Formula  Space group  Theory  Density of states within about 0.2 eV of the Fermi level [states/eV per atom]
BaSrAg4  Immm  HISS  0.335